DFT results

Au2GeBi in Pmmn by r2SCAN meta-GGA -> V_zz at the Ge nucleus -1.00 ×10²¹ V/m², EFG asymmetry parameter η at the Ge site 0.55, abs(C_Q) for Ge 4.75 MHz, highest ν_NQR(Ge) 0.772 MHz, V_zz at the Bi nucleus 9.90 ×10²¹ V/m², EFG asymmetry parameter η at the Bi site 0.66